{"formula": "AuSe", "sg": "C2/m", "xc": "DFT-r2SCAN", "net magnetic moment [μB/formula unit]": 0.00}
{"formula": "clinopyroxene CaMnGe2O6", "xc": "r²SCAN+U", "net magnetic moment [μB/formula unit]": 0.00}
{"formula": "PbIn2Zr2O4", "sg": "P-3m1", "xc": "DFT-PBEsol", "net magnetic moment [μB/formula unit]": 0.00}
{"formula": "AcFeSi", "sg": "P4/nmm", "xc": "r²SCAN+rVV10", "net magnetic moment [μB/formula unit]": 0.00}
{"formula": "FeRe3O12", "sg": "Fd-3", "xc": "r²SCAN+U", "remark": "the magnetic order is undecided", "net magnetic moment [μB/formula unit]": 5.00}
{"formula": "FePt2Ni", "sg": "R3m", "xc": "DFT-PBEsol", "remark": "another spin order may be lower", "net magnetic moment [μB/formula unit]": 3.95}
{"formula": "LaCuSb2", "sg": "P4/nmm", "xc": "DFT-r2SCAN", "net magnetic moment [μB/formula unit]": 0.00}
{"formula": "YPd2", "sg": "I4/mmm", "xc": "DFT-r2SCAN", "net magnetic moment [μB/formula unit]": 0.00}
{"formula": "SrRh2Sb2", "sg": "P4/nmm", "xc": "DFT-r2SCAN", "net magnetic moment [μB/formula unit]": 0.00}
{"formula": "t-BaSnF4", "xc": "r²SCAN+rVV10", "net magnetic moment [μB/formula unit]": 0.00}
{"formula": "NdSn4Sb4", "sg": "P-3m1", "xc": "r²SCAN+rVV10", "remark": "4f moments left out", "net magnetic moment [μB/formula unit]": 0.00}
{"formula": "Cs3CoS3", "sg": "C2/c", "xc": "DFT-r2SCAN", "net magnetic moment [μB/formula unit]": 0.00}